First-principles data

trigonal HfZr3S3Se5 [P3m1, no. 156]; rVV10; unit cell volume 298.1 Å³; number of formula units Z 1
rhombohedral Ti3Co5Ni15P6 [R3m, no. 160]; r2SCAN meta-GGA; unit cell volume (hexagonal axes, 87 atoms) 970.9 Å³
monoclinic Y3S5 [P21/c, no. 14]; r2SCAN+rVV10; cell volume 684.8 Å³; number of atoms in the cell 32; volume per atom 21.40 Å³
cubic W4NiGaS8 [F-43m, no. 216]; HSE06 hybrid DFT; conventional cell volume (56 atoms) 957.0 Å³
orthorhombic Cd4MgS4Te [Imm2, no. 44]; r2SCAN meta-GGA; volume of the unit cell 531.4 Å³; number of atoms in the cell 20
monoclinic Cr2Ag2SbS6 [C2/m, no. 12]; r2SCAN meta-GGA; volume of the conventional unit cell 499.8 Å³; number of formula units Z 2; volume per atom 22.72 Å³
hexagonal Ni7Ru [P-6m2, no. 187]; r2SCAN meta-GGA; cell volume 88.49 Å³; number of formula units Z 1
trigonal Hf2Ru [P-3m1, no. 164]; MS1; unit cell volume (Z = 2) 107.4 Å³; volume per atom 17.89 Å³